Cd2MgO3 (Cmc21); r²SCAN; square root of the a-axis mean-square displacement of Mg at 298 K 0.088 Å; root-mean-square displacement of magnesium atoms along b at 298 K 0.088 Å; rms displacement of Mg along c at 298 K 0.099 Å; square root of the a-axis mean-square displacement of Cd at 298 K 0.099 Å; root-mean-square displacement of cadmium atoms along b at 298 K 0.101 Å; rms displacement of Cd along c at 298 K 0.119 Å
InAgNi2(10-10) (P-3m1), 10.2 Å film; HSE06; workfunction 3.99 eV
Al2Pd3Mg(100) (P4/mmm), terminated by MgAl2 over 3 Pd; r²SCAN; workfunction 3.55 eV
CaPdTe (P-6m2); PBEsol; minimum optical phonon frequency ω_min at the Γ point (imaginary modes negative) 43.70 cm-1; basal-plane ρe-ph at 300 K 78.28 micro-ohm cm; ρc (phonon-limited, 300 K) 69.15 micro-ohm cm; electron-phonon coupling strength λ 0.309; electron mean free path λ (300 K) 6.846 nm
Al2AuZr (P4/mmm); vdW-DF2; electronic density of states near the Fermi level (within about 0.4 eV) 0.442 states/eV per atom
WTa (Fd-3m); r²SCAN; mass per unit volume 18.07 g/cm^3; decomposition energy ΔEd (compound minus competing phases) 39 meV per atom; cohesive energy 8.03 eV atom⁻¹; DOS at the Fermi level 0.73 per eV per atom
YCaPS (R3m); LDA; theoretical energy band gap 0.19 eV
Hg2SrF8 (I-4); HSE06; theoretical energy band gap 2.26 eV